As measured, SiC (P63mc) has a band gap of 3.0 eV (6H, 300 K). As measured, SiC (3C, F-43m) has a smallest direct gap of 6.0 eV (298 K). According to QSGW with the vertex, 6H-SiC has a band gap by QSGW with the vertex of 3.46 eV and a least direct gap by QSGW with the vertex of 4.65 eV.